Calculated properties

| crystal | symmetry | method | remark | result |
|---|---|---|---|---|
| B₀.₄₃P₀.₂₉Si₀.₂₈O₁.₉₃ glass | - | r²SCAN+rVV10 | a learned potential made the glass | material density 2.270 g/cm^3; Young's modulus E 53.423 GPa; mean cationic coordination number ⟨CN⟩ 3.700; average bond length 1.506 Å; per-atom formation energy -2.551 eV atom⁻¹ |
| Ga3PAs2 | I-4m2 | GFN1-xTB (tight binding) | without LO-TO splitting | highest phonon wavenumber at q = 0 (without LO–TO splitting) 308 cm^-1 |